Within r2SCAN+rVV10, Hf5TiFe4Ni2 (space group I4/mmm, No. 139) is found to have an average DOS within approximately ±0.4 eV of the Fermi level of 0.656 states/eV per atom and a ΔH_mix relative to Hf3Fe2Ni (P4/mmm) and Ti3Fe2Ni (P4/mmm) of 11.75 meV atom⁻¹. W3RuCN (space group C2, No. 5) was studied in r2SCAN+SOC, where its average DOS within approximately ±0.4 eV of the Fermi level equals 0.472 states/eV per atom. Fe3CoAl4 (space group P4/mmm, No. 123) was studied in WC, where its average DOS within approximately ±0.4 eV of the Fermi level equals 0.956 states/eV per atom, its spin polarization near EF equals -49.78 % and its largest local spin magnetic moment μ_spin equals 0.723 Bohr magnetons. pyrite iridium oxide was studied in SCAN+rVV10, where its average DOS within approximately ±0.4 eV of the Fermi level equals 0.608 states/eV per atom. Within r2SCAN, V2TiReS8 (space group Pmm2, No. 25) (Pmm2-type order, 57% pairs of dissimilar atoms) is found to have an average DOS within approximately ±0.4 eV of the Fermi level of 0.197 states/eV per atom, a spin polarization near EF of 50.51 % and a largest local spin magnetic moment μ_spin of 0.899 Bohr magnetons. Within WC, a neutral Ru vacancy defect in a sheet of ruthenium monosulfide (36-atom supercell) is found to have an average DOS within approximately ±0.4 eV of the Fermi level of 0.333 states/eV per atom. La3Sb2S (space group P-3m1) was studied in r2SCAN, where its average DOS within approximately ±0.4 eV of the Fermi level equals 0.340 states/eV per atom. Within PBEsol, a neutral Ag antisite on the Pd site (next to 12 Pd) in Pd7Ag (space group Fm-3m, No. 225) (32-atom supercell) is found to have an average DOS within approximately ±0.4 eV of the Fermi level of 1.327 states/eV per atom. MgLa2CBi (space group P4/mmm, No. 123) was studied in r2SCAN+D3(BJ) (remark: doubtful), where its average DOS within approximately ±0.4 eV of the Fermi level equals 0.453 states/eV per atom. Within vdW-DF3-opt2, a Zn atom occupying a Ga lattice site in Au9Ga2Bi (space group P6/mmm, No. 191) (1-in-6 replacement) is found to have an average DOS within approximately ±0.4 eV of the Fermi level of 0.297 states/eV per atom. CoNi3Si8 (space group Pm-3m) (-2.25% uniaxial strain along [110]) was studied in LDA, where its average DOS within approximately ±0.4 eV of the Fermi level equals 0.171 states/eV per atom, its strain energy equals 4.618 meV atom⁻¹ and its applied uniaxial stress (σ > 0 for tension) equals -5.186 GPa. Au8CuAgIn2 (space group Pmma, No. 51) (2/2 superlattice) was studied in PBEsol, where its average DOS within approximately ±0.4 eV of the Fermi level equals 0.286 states/eV per atom. MgCo2Zn3SnSi (space group P3m1, No. 156) (2/2 superlattice) was studied in PBEsol, where its average DOS within approximately ±0.4 eV of the Fermi level equals 0.401 states/eV per atom. Ga2Al4N5As (space group Cm, No. 8) was studied in PBEsol, where its average DOS within approximately ±0.4 eV of the Fermi level equals 0.071 states/eV per atom. WMo5C3 (space group Cm, No. 8) was studied in HSE12s, where its average DOS within approximately ±0.4 eV of the Fermi level equals 0.436 states/eV per atom. Within r2SCAN, a neutral Ag vacancy in Sc4Au2AgGa (space group R-3m) (32-atom cell) is found to have an average DOS within approximately ±0.4 eV of the Fermi level of 0.780 states/eV per atom. Within HISS+SOC, Pd substituting for Ru in Ru2B3 (space group P63/mmc) (1 in 16) is found to have an average DOS within approximately ±0.4 eV of the Fermi level of 0.141 states/eV per atom. WC2 (space group R-3m, No. 166) was studied in HISS, where its average DOS within approximately ±0.4 eV of the Fermi level equals 0.230 states/eV per atom. Within r2SCAN, Au substituting for Ge (site 1 of 3) in IrGe4 (space group P3121) (1 in 24) is found to have an average DOS within approximately ±0.4 eV of the Fermi level of 0.255 states/eV per atom. Tl2BiO5 (space group C2/c, No. 15) (-2.25% uniaxial deformation along [100]) was studied in TM, where its average DOS within approximately ±0.4 eV of the Fermi level equals 0.198 states/eV per atom. A Zn atom occupying a Cu lattice site in Hf4CuGaC2 (space group P-6m2, No. 187) (1-in-4 replacement) was studied in optB88-vdW, where its average DOS within approximately ±0.4 eV of the Fermi level equals 0.487 states/eV per atom. Within r2SCAN-L, HfTa5C6 (space group P-3m1) is found to have an average DOS within approximately ±0.4 eV of the Fermi level of 0.295 states/eV per atom. Within r2SCAN, Ag8In3Sn (space group R3m) (+2% uniaxial strain along [0001]) is found to have an average DOS within approximately ±0.4 eV of the Fermi level of 0.334 states/eV per atom, a strain energy of 1.718 meV atom⁻¹ and an applied uniaxial stress (σ > 0 for tension) of 1.513 GPa. D022 VAl3 (space group I4/mmm) was studied in r2SCAN, where its average DOS within approximately ±0.4 eV of the Fermi level equals 0.247 states/eV per atom.